{"compound": "Ti3BO", "space_group": "#14", "method": "r2SCAN meta-GGA", "conventional cell volume [Å³]": 458.8, "number of formula units Z": 8, "volume per atom [Å³]": 11.47}
{"compound": "C10H4F2I2N2", "space_group": "C2/c", "method": "r²SCAN+rVV10", "unit cell volume [Å³]": 1133, "number of atoms in the cell": 80, "volume per atom [Å³]": 14.16}
{"compound": "BN", "space_group": "#187", "method": "DFT-LDA", "volume of the conventional unit cell (4 atoms) [Å³]": 34.86}
{"compound": "Ti10CdIn", "space_group": "#12", "method": "HSE12", "volume of the conventional unit cell [Å³]": 425.1, "number of atoms in the cell": 24, "volume per atom [Å³]": 17.71}
{"compound": "Rb4RuO4", "space_group": "#12", "method": "HSE06 hybrid DFT", "unit cell volume (18 atoms) [Å³]": 389.8}
{"compound": "LaRhSiH", "space_group": "P4/nmm", "method": "r2SCAN meta-GGA", "volume of the unit cell [Å³]": 135.1, "number of atoms in the cell": 8}
{"compound": "NpB2C", "space_group": "#166", "method": "PET-OMat-S (machine-learned potential)", "unit cell volume (hexagonal axes) [Å³]": 393.6, "number of atoms in the cell": 36, "volume per atom [Å³]": 10.93}
{"compound": "Ba3Sn2Ge2", "space_group": "#71", "method": "r2SCAN meta-GGA", "conventional cell volume [Å³]": 483.6, "number of atoms in the cell": 14, "volume per atom [Å³]": 34.54}
{"compound": "Ta4NbMoC3", "space_group": "#156", "method": "N12", "volume of the conventional unit cell [Å³]": 119.8, "number of formula units Z": 1}
{"compound": "CuBeGaSe3", "space_group": "Cm", "method": "r2SCAN meta-GGA", "unit cell volume [Å³]": 242.2, "number of formula units Z": 2}
{"compound": "WMo5", "space_group": "P4/mmm", "method": "EAM (force field)", "unit cell volume (Z = 1) [Å³]": 94.29, "volume per atom [Å³]": 15.71}
{"compound": "FePd6Cu", "space_group": "P4/mmm", "method": "EAM (force field)", "unit cell volume (Z = 1) [Å³]": 112.6}
{"compound": "BaGe6", "space_group": "#63", "method": "r²SCAN+rVV10", "unit cell volume [Å³]": 636.2, "number of formula units Z": 4, "volume per atom [Å³]": 22.72}
{"compound": "K3Ca2HgF9", "space_group": "P-3m1", "method": "r2SCAN meta-GGA", "conventional cell volume (15 atoms) [Å³]": 264.6, "volume per atom [Å³]": 17.64}
{"compound": "La3Pd2Al4", "space_group": "C2/m", "method": "r2SCAN meta-GGA", "unit cell volume (Z = 2) [Å³]": 425.3, "volume per atom [Å³]": 23.63}
{"compound": "VZr2NbSi4", "space_group": "#47", "method": "DFT (PBE)", "unit cell volume (Z = 1) [Å³]": 129.9}